Simulation summary

At the WC level, CaCu$_{2}$Si(10$\bar{1}$0) (#194) (3.5 Å thick) (remark: doubtful: it includes the strain energy of another functional's geometry) shows a γ$_{surf}$ of 1.65 J m⁻².

According to r²SCAN, K$_{2}$MnRhH$_{6}$ (#225) has a heat of formation of -0.22 eV/atom.

According to r²SCAN, Rb$_{2}$CdNp$_{3}$O$_{12}$ (#15) has a ΔE to next VB (same spin) of 0.00 eV and an absolute energy difference between the majority- and minority-spin VBMs of 0.53 eV.

At the r²SCAN level, chalcopyrite Ga$_{2}$AsP shows a maximum longitudinal piezoelectric stress coefficient of 0.22 C/m², a maximum longitudinal piezoelectric strain constant of 1.7 pC/N, a largest shear component of the piezoelectric strain tensor of 2.9 pC/N, a magnitude of the piezoelectric charge constant under hydrostatic pressure of 0.0 pC/N, a highest longitudinal piezoelectric coefficient g of 15.0 mV m/N and a maximum piezoelectric coupling k² for the thickness mode of 0.3 %.

At the r2SCAN+rVV10 level, SiC:H glass (22 at.% Si, 46 at.% C and 32 at.% H, ρ = 2.333 g/cm³) (remark: a learned potential made the glass) shows an optical relative permittivity ε$_{opt}$ of 5.47 and a total static dielectric constant of 7.43.

At the r²SCAN level, Rb$_{2}$Pd$_{3}$ZrS$_{6}$ (#69) shows an E$_{hull}$ of 0.0 meV per atom, an E$_{coh}$ per atom of 4.28 eV/atom and a D$_{calc}$ of 4.35 g/cm³.

According to r2SCAN+U+rVV10, NiSeO$_{3}$ (#12) has an average QTAIM atomic volume of Ni of 9.5 Å^3, an average QTAIM atomic volume of Se of 15.4 Å^3 and an average QTAIM atomic volume of O of 13.3 Å^3.

At the r²SCAN level, GeS$_{2}$ (#43) (-0.8% uniaxial strain parallel to [010]) shows an energy relative to the unstrained structure of 0.409 meV per atom and a uniaxial stress σ (positive in tension) of -0.494 GPa.

At the PBEsol level, LaTlS$_{2}$ (#160) shows an ε$_{s}$ of 22.8.

According to r2SCAN + SOC, p-type carriers in γ-Li$_{3}$PS$_{4}$ has a largest ratio of power factor to scattering time at 300 K of 8.7 ×10¹⁰ W/(m K² s), a largest ratio of power factor to scattering time at 600 K of 17 ×10¹⁰ W/(m K² s) and a largest ratio of power factor to scattering time at 900 K of 21 ×10¹⁰ W/(m K² s).

According to PET-OMAD-S (machine-learned potential), In$_{2}$GaSb$_{3}$ (#44) has an atomic volume of 32.5 Å³ per atom.

At the r2SCAN+U level, MnO(SO$_{4}$) (#62) shows a ΔE to next VB (same spin) of 0.00 eV.

At the r²SCAN level, a dilute Zn solute in MnCu7 (Fm-3m) (remark: it replaces Mn) shows an enthalpy of dissolution per solute atom at saturation of -0.30 eV and a solute-induced volume change of -1.9 Å³ per solute atom.

At the MS-PBEl level, Y5PAs4 (Immm) (remark: doubtful: it includes the strain energy of another functional's geometry) shows a heat of formation of -1.66 eV/atom.

According to r2SCAN shifted to the HSE06 gap, Y3GaO6 (Cmc21) has a direct absorption onset at α = 1 μm⁻¹ of 5.70 eV, a calculated absorption threshold measured from the band-gap energy of 0.25 eV, a direct absorption onset at α = 10 μm⁻¹ of 6.30 eV, an absorption coefficient at 589 nm from direct transitions of 0.00 per μm and an ideal solar conversion efficiency of a 0.5 micron thick PV cell without phonon-assisted absorption of 0.0 %.

According to r²SCAN, Ni$_{2}$GaAl (#194) has a room-temperature resistivity of 6.9 μΩ-cm.

According to r2SCAN+rVV10, Pnma CoB(001) on P42/mnm MgF2(110) (remark: this method failed a lab check: work of separation) has a work of separation per unit area of 0.64 J m⁻².

According to r²SCAN, half-Heusler TiIrAs (temperature: 300 K) has a median mean free path Λ of thermal energy carriers of 87 nm, a median v$_{g}$ (heat carriers) of 2.5 km/s and a thermal-conductivity-weighted median phonon lifetime of 29 ps.

At the HSE06 level, CuGa$_{2}$Te$_{4}$ (#121) (initially I$\bar{4}$2m) shows an electronic density of states near the Fermi level (within about 0.2 eV) of 0.394 states/eV per atom and an energy relative to the Fmm2 phase of -0.97 meV per atom.

According to r²SCAN, BaMgAl$_{2}$Si (#44) has a lightness (L*) of 77, a redness (a*) of 2, a CIELAB b* of -5 and a colour coordinate C* (CIELAB) of 5.

At the PBE0 level, H$_{\mathrm{i}}$-Ba$_{\mathrm{Hf}}$ in monoclinic HfO$_{2}$ (#14) shows an ε(−1/−3) − E$_{v}$ of 4.73 eV.

According to r2SCAN+rVV10, BaF$_{2}$(110) (Fm$\bar{3}$m) on Ru(10$\bar{1}$0) (P6$_{3}$/mmc) (remark: this method missed its lab check) has an out-of-plane high-frequency dielectric constant of the film of 2.30.

At the r2SCAN+rVV10 level, C11H12ClN3O (P-1) shows an effective mass of holes in a direction inclined at 4° to [01$\bar{1}$] of 4.5 m0 and a hole eff. mass (5° from bc-plane normal) of 33 m0.

At the r²SCAN level, BaPd$_{3}$Si (#74) shows a zz component of the Ba electric-field-gradient tensor in its principal axis system of -4.62 ×10²¹ V/m², an EFG asymmetry parameter η at the Ba site of 0.45, an absolute value of the nuclear quadrupole coupling constant of barium of 26.4 MHz, a highest NQR transition frequency for Ba of 13.6 MHz, a zz component of the Si electric-field-gradient tensor in its principal axis system of -4.45 ×10²¹ V/m² and an EFG asymmetry parameter η at the Si site of 0.05.